compound & space group & system & functional & (001) surface energy (lowest-energy termination) [J m-2] \\
\hline
AuGaTe2 & P-4m2 & face: (0 0 1) & r2SCAN+rVV10 & 0.23 \\